DFT results

| compound | symmetry | theory | remark | E − E(Cm order, 42% unlike pairs) [meV per atom] |
|---|---|---|---|---|
| Zn3BeTe4 | Cc | DFT-PBEsol | doubtful: it includes the strain energy of another functional's geometry | -0.083 |